DFT results

Task: estimate the r²SCAN result for TaV₃C₂As₂ (space group No. 156).
Answer: intraband plasma frequency 4.03 eV, vF,rms 4.00 ×10⁵ m/s, bulk resistivity × electron mean free path 12.7 ×10⁻¹⁶ Ω m², plasma frequency along the direction where it is lowest 3.84 eV, ωp,max 4.37 eV and ρλ product along the best axis 11.1 ×10⁻¹⁶ Ω m²

Q: What does r²SCAN give for NaAlSe2 (space group I4/mcm)?
A: The bulk elastic modulus is 32 GPa.

Q: What does r2SCAN + SOC give for Be₂GeSiAs₄ (space group No. 82) (remark: The undoped crystal's own electrons and holes change the coefficient by 10 μV/K or more up to 10¹⁸ per cm³ at 900 K, and the second set's often at heavier doping and lower temperature too. Those values hang on the gap, and on giving electrons and holes the same relaxation time. r2SCAN usually makes a gap too narrow. HSE06 gives these bands a gap of 1.15 eV)?
A: The intrinsic a-axis thermopower at 600 K is -11 uV/K, the intrinsic a-axis thermopower at 900 K is 34 uV/K, the Sc (undoped, 600 K) is 133 uV/K and the Sc (undoped, 900 K) is 153 uV/K.

Q: What does r2SCANh give for a neutral selenium-site vacancy in RhAsSe (space group No. 198) (Se-rich regime)?
A: The ΔEf is 3.77 eV.

Q: What does HSE give for TiV₂CN₂ (space group No. 156)?
A: The magnetization M is 0.32 Bohr magnetons per atom.

Q: What does rVV10 give for C₆N₆O₃ (space group No. 4) (+0.75% isotropic strain within the (001) plane)?
A: The cell volume per atom is 12.8 Å³/atom.

Q: What does r²SCAN give for Pt₂GaSb (space group No. 187) (remark: metallic, and in good metals electrons carry most of the heat)?
A: The Pugh's ratio B/G is 3.29, the longitudinal sound velocity is 4.08 km s⁻¹, the shear wave velocity is 1.90 km s⁻¹, the mean sound speed is 2.14 km s⁻¹, the Debye temp. is 239 K and the minimum phonon thermal conductivity is 0.62 W/mK.

Task: estimate the r2SCAN+U result for BaCuNiF₇ (space group No. 5).
Answer: single-crystal elastic constant C11 141 GPa, single-crystal elastic constant C12 42.6 GPa, single-crystal elastic constant C13 46.8 GPa, single-crystal elastic constant C22 106 GPa, single-crystal elastic constant C23 55.8 GPa and single-crystal elastic constant C33 95.3 GPa

Task: estimate the r2SCAN+rVV10 result for Ba2SnSe3F2 (space group Pnma).
Answer: energy separation ΔE to the next valence band 0.00 eV

Task: estimate the HSE result for TiMoReS₆ (space group No. 156) (under 2 GPa).
Answer: mean density of states in a window of roughly ±0.2 eV centred on EF 0.207 states/eV per atom, spin polarization near the Fermi level 75.69 % and largest on-site spin moment 0.645 μB

Q: What does r2SCAN+rVV10 give for Y₂ZnSb (space group No. 38)?
A: The bandgap calculated with spin–orbit coupling (SOC) is 0.00 eV.

Q: What does r²SCAN give for Mn₅Pd₆Ga (space group No. 71)?
A: The Mn-3d N(EF) per eV per Mn atom is 0.21, the Pd-4d N(EF) per eV per Pd atom is 0.17, the Ga-4s N(EF) per eV per Ga atom is 0.069 and the Ga-4p N(EF) per eV per Ga atom is 0.72.

Q: What does MACE-MPA-0 (machine-learned potential) give for Y₂Ag₄Ga₃Si (space group No. 38)?
A: The E_f is -0.39 eV per atom.

Task: estimate the r2SCAN+rVV10 with HSE06 band edges result for the PdCoO₂(0001)/SnO₂(101) interface (remark: this method failed a lab check: a barrier's change between two metals on one substrate).
Answer: φBn 0.655 eV and φBp 2.20 eV

Task: estimate the r2SCAN+rVV10 result for BL CdSeO₃(H₂O) (remark: this method failed a lab check: normal stiffness).
Answer: out-of-plane interlayer stiffness 46.8 GPa/nm

Q: What does r²SCAN give for the (213) surface of Ce3GeO8 (space group I-42m)?
A: The γ_surf is 1.12 J/m2.